DFT results

We ran r²SCAN+rVV10 with HSE06 band edges on the Li interstitial (Li$_\text{i}$) in scandium(III) telluride (Sc$_2$Te$_3$) (space group Fddd) and found that its (+/0) CTL above the VBM is 0.59 eV and its (+/0) CTL below the CBM is 0.01 eV. When zinc aluminum oxide (ZnAl$_4$O$_7$) (space group C2/c) (300 K) is calculated with r²SCAN, the median heat-carrier MFP is 35 nm, the median heat-carrier speed is 3.7 km/s and the median phonon scattering time for heat-carrying modes is 7.1 ps. When As$_4$Te$_5$ (space group P2$_1$/m) (at 1.5 GPa) is calculated with HSE06+D3, the V/N is 30.3 A^3/atom. When ZnSnP2 (space group Cm) is calculated with r²SCAN, the total magnetic moment per atom is 0.00 μ_B/atom. When KBaPSe4 (space group Pnma) is calculated with r²SCAN+rVV10, the E$_f$ is -1.21 eV/atom. When hole-type charge carriers in In$_2$Ag$_2$SiS$_6$ (space group Cc) is calculated with r²SCAN+SOC, the thermopower at 300 K for a doping level of 1e+18 cm⁻³ is 536 μV/K, the thermopower at 300 K for a doping level of 1e+19 cm⁻³ is 341 μV/K, the thermopower at 300 K for a doping level of 1e+20 cm⁻³ is 167 μV/K and the thermopower at 300 K for a doping level of 1e+21 cm⁻³ is 78 μV/K. We ran r²SCAN on chalcopyrite BeSiP$_2$ and found that its V/N is 16.7 A^3/atom. We ran HSE06+SOC on hole-type charge carriers in rock-salt sodium hydride and found that its maximum power factor divided by relaxation time at 300 K is 53 ×10¹⁰ W/(m K² s), its maximum power factor divided by relaxation time at 600 K is 110 ×10¹⁰ W/(m K² s) and its maximum power factor divided by relaxation time at 900 K is 140 ×10¹⁰ W/(m K² s). We ran HSE on tantalum niobium boride (TaNb$_3$B$_4$) (space group Pm$\bar{3}$m) (uniaxial strain ∥ [110]: +1.6%, transverse dimensions constant) and found that its density of states N(E) averaged over approximately E$_F$ ± 0.2 eV is 0.140 states/eV per atom, its E$_{strain}$ is 4.321 meV per atom and its uniaxial tensile stress (negative in compression) is 7.115 GPa. We ran GGA-PBEsol on barium bismuth oxide (BaBi$_2$O$_4$) (space group C2/m) and found that its lowest q = 0 optical phonon frequency ν$_{opt}$ (minus sign if imaginary) is 59.25 1/cm, its orientationally averaged electronic relative permittivity ε$_r$,∞ is 4.889 and its directionally averaged long-wavelength refractive index is 2.211. We ran rev-vdW-DF2 on WHfSe$_2$Te$_2$ (space group P3m1) (at 1.5 GPa) and found that its V/N is 24.0 A^3/atom. We ran r²SCAN+SOC on Ga$_2$Te$_2$Se (space group Cc) and found that its undoped electrical conductivity over relaxation time at 600 K is 1.1e-05 ×10¹⁸ per Ω m s and its undoped electrical conductivity over relaxation time at 900 K is 0.0018 ×10¹⁸ per Ω m s. We ran r²SCAN on bismuth copper sulfide (BiCu$_3$S$_4$) (space group Pmn2$_1$) and found that its plasma energy is 2.14 eV, its v$_F$,rms is 2.13 ×10⁵ m/s, its ρλ is 25.5 ×10⁻¹⁶ Ω m², its minimum plasma frequency is 1.90 eV, its maximum plasma energy ħω_p is 2.55 eV and its ρ × λ (best axis) is 18.7 ×10⁻¹⁶ Ω m². We ran r²SCAN+rVV10 on P$\bar{6}$m2 MoP(10$\bar{1}$0) on P6$_3$22 CaTa$_4$O$_{11}$(10$\bar{1}$2) and found that its minimum atom–atom distance between film and substrate is 1.63 Å and its potential step due to the interface dipole is 0.83 eV. We ran r²SCAN+U on titanium vanadium oxide (TiVO$_3$) (space group R$\bar{3}$) and found that its principal component of the electric field gradient at the titanium site is 1.81 ×10²¹ V/m², its titanium electric field gradient (EFG) asymmetry parameter is 0.00, its Ti NQCC (absolute value) is 10.8 MHz, its Ti NQR frequency ν$_{NQR}$ (highest line) is 2.32 MHz, its principal component of the electric field gradient at the vanadium site is 0.61 ×10²¹ V/m² and its vanadium electric field gradient (EFG) asymmetry parameter is 0.00. We ran r²SCAN on CaAu3Al7 (space group R-3c) and found that its 11 component of the elastic stiffness tensor in Voigt notation is 150 GPa, its 12 component of the elastic stiffness tensor in Voigt notation is 76.2 GPa, its 13 component of the elastic stiffness tensor in Voigt notation is 63.3 GPa, its 33 component of the elastic stiffness tensor in Voigt notation is 210 GPa, its 44 component of the elastic stiffness tensor in Voigt notation is 56.6 GPa and its 14 component of the elastic stiffness tensor in Voigt notation is -5.2 GPa. When the Li-Pd-Sn compound Li$_2$Pd$_5$Sn (space group I4/mmm) is calculated with r²SCAN, the ε$_2$^inter(0.5 eV) is 71, the ε$_2$^inter(0.75 eV) is 65, the ε$_2$^inter(1 eV) is 40, the ε$_2$^inter(1.25 eV) is 27, the ε$_2$^inter(1.5 eV) is 19 and the ε$_2$^inter(2 eV) is 18. When TlBi(CO3)2 (space group C2/c) is calculated with r²SCAN, the VB1–VB2 splitting is 0.23 eV. We ran r²SCAN on the Cr-Al compound CrAl$_3$ (space group C2/m) and found that its plasma energy is 2.59 eV, its v$_F$,rms is 3.20 ×10⁵ m/s, its ρλ is 25.7 ×10⁻¹⁶ Ω m², its minimum plasma frequency is 1.79 eV, its maximum plasma energy ħω_p is 3.48 eV and its ρ × λ (best axis) is 15.3 ×10⁻¹⁶ Ω m². When strontium zinc oxide (SrZn$_2$O$_3$) (space group Immm) is calculated with r²SCAN, the valence band edge slope dE_v/dT at 300 K with fixed lattice parameters is 0.19 meV/K, the zero-point renormalization of the valence band maximum at fixed lattice parameters is 203 meV and the VBM renormalization at 300 K without thermal expansion is 226 meV. When lanthanum yttrium hafnium nitride (LaY$_2$HfN$_4$) (space group P2/m) is calculated with r²SCAN, the ε$_2$^inter(3 eV) is 3.9 and the ε$_2$^inter(5 eV) is 5.0. When silver manganese chromium chloride (AgMnCrCl$_6$) (space group P$\bar{3}$1c) is calculated with r²SCAN+U, the valence-band hole effective mass within the ab plane is 2.4 m_0 and the c-axis hole mass m$_h$,c is 1.3 m_0. When the Y-Co-Ag compound YCo$_2$Ag (space group P4/mmm) is calculated with GGA-PBEsol, the bulk modulus B is 125 GPa. We ran r²SCAN+SOC on N$_2$AsF$_5$ (space group P1) and found that its spin splitting of the valence band is 10 meV and its magnitude of the conduction-band spin splitting is 0.00 meV.